Computed values

When hawleyite (cadmium sulfide) is calculated with PET-MAD-S 1.6 (machine-learned potential), the unit-cell volume (8 atoms) is 203.0 Å³ and the volume per atom is 25.37 Å³.

We ran r2SCAN meta-GGA on Li4ON2 (space group P4/mmm) and found that its cell volume (7 atoms) is 66.22 Å³.

When HfSbPS₆ (space group P2₁) is calculated with r2SCAN+rVV10, the cell volume V (Z = 8) is 1802 Å³ and the volume per atom is 25.03 Å³.

We ran DFT (PBE) on D024 HfPt₃ (space group P6₃/mmc) and found that its unit cell volume is 263.0 Å³ and its number of formula units Z is 4.

We ran r2SCAN meta-GGA on TiNbMo (space group Fmm2) and found that its cell volume (12 atoms) is 200.8 Å³.

We ran r2SCAN+rVV10 on SnMoSe4 (space group C2/m) and found that its volume of the unit cell (12 atoms) is 294.8 Å³.

When Sm₄Si₂O₇Se₃ (space group I4₁/amd) is calculated with r2SCANh, the unit-cell volume (128 atoms) is 2043 Å³ and the volume per atom is 15.96 Å³.

When RbMg4Sb3 (space group P4/mmm) is calculated with optB86b-vdW, the volume of the unit cell is 246.0 Å³ and the number of atoms in the cell is 8.

When Ru₂CoAl₃ (space group Cmmm) is calculated with OFR2, the cell volume is 151.4 Å³ and the number of formula units Z is 2.

When GaCr3S6 (space group I41/amd) is calculated with r2SCAN meta-GGA, the conventional cell volume is 1479 Å³ and the number of formula units Z is 8.

When K₃InCl₆ (space group R3̄) is calculated with BLYP, the unit cell volume (hexagonal axes) is 1023 Å³ and the number of atoms in the cell is 30.

We ran rev-vdW-DF2 on RuAg₂O₅ (space group I4mm) and found that its unit-cell volume is 240.7 Å³, its number of formula units Z is 2 and its volume per atom is 15.05 Å³.

We ran HSE06 hybrid DFT on Sc₂AlN₃ (space group I4/mmm) and found that its volume of the unit cell is 125.0 Å³ and its number of atoms in the cell is 12.

We ran r2SCAN meta-GGA on Ge₃Sb₄O₁₂ (space group I4̄3d) and found that its unit-cell volume is 1175 Å³ and its number of formula units Z is 4.

We ran r2SCAN+rVV10 on Sr₂BiTaO₆ (space group P2₁/c) and found that its unit-cell volume (20 atoms) is 291.0 Å³ and its volume per atom is 14.55 Å³.

When RbCaTiF6 (space group Imma) is calculated with r2SCAN+U, the unit-cell volume (36 atoms) is 577.4 Å³ and the volume per atom is 16.04 Å³.

We ran r2SCAN+D4 on demicheleite-(Cl) (bismuth sulfochloride) and found that its unit-cell volume is 312.3 Å³, its number of atoms in the cell is 12 and its volume per atom is 26.02 Å³.

When Sc₂Rh₄TlAl (space group P4/mmm) is calculated with r2SCAN meta-GGA, the unit cell volume is 126.3 Å³, the number of formula units Z is 1 and the volume per atom is 15.78 Å³.

When Fe₂RuB₃ (space group R32) is calculated with SCAN+rVV10, the unit cell volume (hexagonal axes) is 155.7 Å³, the number of formula units Z is 3 and the volume per atom is 8.653 Å³.

We ran r2SCAN meta-GGA on CoAl₆Ge₂ (space group P6̄2m) and found that its unit-cell volume is 141.8 Å³ and its number of atoms in the cell is 9.

When Mg₂CdO₃ (space group P2₁/m) is calculated with DFT (PBEsol), the unit cell volume is 127.2 Å³, the number of atoms in the cell is 12 and the volume per atom is 10.60 Å³.

We ran r2SCAN meta-GGA on Zr₂S (space group P6₃/mmc) and found that its cell volume is 122.6 Å³ and its number of formula units Z is 2.

When TeMoSe6 (space group Pmm2) is calculated with PET-MAD-S 1.6 (machine-learned potential), the volume of the unit cell is 269.1 Å³, the number of atoms in the cell is 8 and the volume per atom is 33.64 Å³.

When InGaAl₃As₅ (space group Cm) is calculated with vdW-DF2, the volume of the conventional unit cell is 532.8 Å³ and the number of formula units Z is 2.